Task: estimate the r2SCAN+U+rVV10 shifted to the HSE06 gap result for Cl$_{4}$LiMn in P-1.
Answer: n (λ = 589 nm, E at 50° to a) 1.83, principal refractive index at 589 nm (axis inclined 38° to c) 2.23 and 589 nm refractive index along an indicatrix axis inclined at 25° to b 2.26

Task: estimate the r2SCAN+rVV10 shifted to the HSE06 gap result for C$_{2}$H$_{6}$BaN$_{4}$O$_{5}$ in P2$_{1}$/c.
Answer: n (λ = 589 nm, E at 5° to a) 1.55, refractive index n$_{b}$ at 589 nm 1.73 and refractive index n for 589 nm light polarised almost normal to the a–b plane 1.74